Crystal & Symmetry & Functional & Heat capacity at constant pressure at 300 K by PBEsol [J/(mol K)] \\
\hline
CuF3 & R-3c & PBEsol, quasi-harmonic to first order, at constant pressure, with the electrons' part, if any & 85.6 \\
Mg2TiIr5B2 & P4/mbm & PBEsol, quasi-harmonic to first order, at constant pressure, with the electrons' part, if any & 221 \\
BCTi$_{2}$ & R$\bar{3}$m & PBEsol, quasi-harmonic to first order, at constant pressure & 68.4 \\
Ca$_{5}$Ga$_{3}$ intermetallic & I4/mcm & PBEsol, quasi-harmonic to first order, at constant pressure, with the electrons' part, if any & 201.6 \\
HfTiB4 & P6/mmm & PBEsol, quasi-harmonic to first order, at constant pressure, with the electrons' part, if any & 93.0 \\
Yb$_{2}$Pb intermetallic & P6$_{3}$/mmc & PBEsol, quasi-harmonic to first order, at constant pressure, with the electrons' part, if any & 78.6 \\
LaNO$_{3}$W & Ima2 & PBEsol, quasi-harmonic to first order, at constant pressure & 115.8 \\
HfAuAl intermetallic & F$\bar{4}$3m & PBEsol, quasi-harmonic to first order, at constant pressure, with the electrons' part, if any & 70.8 \\
ordered CsMg$_{0.5}$Hg$_{0.5}$F$_{3}$ & Fm$\bar{3}$m & PBEsol, quasi-harmonic to first order, at constant pressure, with the electrons' part, if any & 118.5 \\
Ba2Ag3Ge5 & P-4m2 & PBEsol, quasi-harmonic to first order, at constant pressure, with the electrons' part, if any & 252 \\
lithium platinum phosphide Li$_{5}$Pt$_{6}$P$_{6}$ & Im$\bar{3}$m & PBEsol, quasi-harmonic to first order, at constant pressure, with the electrons' part, if any & 389 \\